Simulation summary

Crystal	Symmetry	Case	Method	Remark	Result
Cs2TiSe3 (cesium titanium selenide)	C2/m	-	r2SCAN+rVV10	-	calculated band gap 1.4 eV
cubic NaF(100) on a rhombohedral SbI3(10-11) substrate	-	-	r2SCAN+rVV10 with HSE06 band edges	-	VBO (NaF − SbI3) -2.41 eV; CBO (NaF − SbI3) 4.24 eV
Y4SnBi2 intermetallic	I-42d	-	r2SCAN+rVV10	-	modulus of the bismuth nuclear quadrupole coupling e²Qq/h 176 MHz; highest Bi NQR frequency 28.8 MHz
CaNa2SbH	P4/mmm	-	vdW-DF2	-	lowest zone-centre optic mode frequency (negative when imaginary) 88.14 1/cm
ScBe5 intermetallic	P6/mmm	-	r²SCAN	-	plasma frequency ωp 5.36 eV; √⟨v_F²⟩ 6.92 ×10⁵ m/s; ρλ 12.1 ×10⁻¹⁶ Ω m²; smallest intraband plasma frequency 5.26 eV; highest plasma frequency ωp in any direction 5.54 eV; ρλ along the most favorable axis 11.6 ×10⁻¹⁶ Ω m²
BaNi2Al intermetallic	Pmmn	-	r²SCAN	-	imaginary part of the interband dielectric function at 3 eV 9.0; imaginary part of the interband dielectric function at 5 eV 4.4
MoCu2 intermetallic	I4/mmm	-	PET-OMat-S (machine-learned potential)	-	elastic stiffness coefficient c44 103.5 GPa; νH 0.354; longitudinal wave speed cL in a polycrystal 5.089 km s⁻¹; transverse elastic wave velocity in the polycrystal 2.417 km s⁻¹; θD^el 343.1 K
SnGeSSe3	Pm	-	PET-OMAD-S+D3(BJ) (machine-learned potential)	-	bulk modulus B0 47 GPa
HfTi2Ga4 intermetallic	I4/mmm	-	r²SCAN	-	principal EFG component Vzz at the Hf site 21.7 ×10²¹ V/m²; asymmetry parameter η of the Hf EFG tensor 0.00; modulus of the hafnium nuclear quadrupole coupling e²Qq/h 1771 MHz; highest Hf NQR frequency 380 MHz; principal EFG component Vzz at the Ti site -3.95 ×10²¹ V/m²; asymmetry parameter η of the Ti EFG tensor 0.00
Nb/Ge(110) metal-semiconductor junction	-	-	r2SCAN with HSE06 band edges	-	Schottky barrier to the conduction band 0.660 eV; Schottky barrier to the valence band -0.00724 eV
Nd2Sc13Hf15N30 (neodymium scandium hafnium nitride)	C2/m	-	r²SCAN	-	average volume per atom 12 A^3/atom
BiInF4	I41/amd	-	r2SCAN with spin–orbit coupling	-	r2SCAN band gap with spin-orbit coupling 1.74 eV
CsNa2Fe3P4O14Cl	C2/c	-	r2SCAN+U	-	energy above the ground-state hull 0.0 meV per atom; ρ 3.66 g/cm^3
Ba11Cd8Bi14 intermetallic	C2/m	-	HSE06	-	calculated band gap 0.0 eV
BaSrAuGe3 (barium strontium gold germanide)	Fmmm	-	r²SCAN	-	real part of the dielectric function at 633 nm 6.7; imaginary dielectric function ε2(633 nm) 17
ZrIr6Al5 intermetallic	Cmmm	-	r²SCAN	-	ρλ figure of merit along the worst transport axis 35.3 ×10⁻¹⁶ Ω m²
BaMg2In4Ga intermetallic	R-3m	-	r²SCAN	-	ΔHf -0.2 eV atom⁻¹
Ag2MgSnTe4 (silver magnesium tin telluride)	I-4	-	HSE06	-	calculated min. direct gap 1.09 eV; calculated band gap including spin-orbit coupling 0.87 eV; calculated spin-orbit-corrected direct band-gap energy 0.87 eV
LiAsF6	R-3	holes in the valence band	r2SCAN with spin–orbit coupling	The holes are so heavy that they may hop rather than move in bands, which the calculation assumes	S at carrier concentration 1e+18 cm⁻³ and T = 300 K 911 μV/K; S at carrier concentration 1e+19 cm⁻³ and T = 300 K 712 μV/K; S at carrier concentration 1e+20 cm⁻³ and T = 300 K 514 μV/K; S at carrier concentration 1e+21 cm⁻³ and T = 300 K 314 μV/K
P63/mmc Pt2Si3(0001) on Pnma Ni3B(010)	-	-	r2SCAN+rVV10	-	work of separation W_sep 4.82 J/m^2; smallest cross-interface atomic separation 2.17 Å; contact potential -0.81 eV
Ac2MgNpS6	P21/c	-	r2SCAN+rVV10	-	net magnetic moment μ 0.3 Bohr magnetons per atom
Ga2B3As3Sb2	Imm2	under an applied pressure of 16 GPa	r²SCAN	-	lowest zone-centre optic mode frequency (negative when imaginary) 44.56 1/cm
ScZr2Al intermetallic	I-4m2	-	r²SCAN	-	shear modulus G 49.4 GPa; elastic modulus 125 GPa; lateral contraction ratio ν 0.26; ρ 5.00 g/cm^3; bulk modulus (K) 87.5 GPa; elastic anisotropy (universal index) 0.62
Ni2PaRuO8	Cmmm	-	r2SCAN+U	-	absolute local spin moment on Ni including SOC 1.63 μ_B; absolute local spin moment on Ru including SOC 0.45 μ_B; total spin magnetic moment with spin-orbit coupling 2.89 μB per formula unit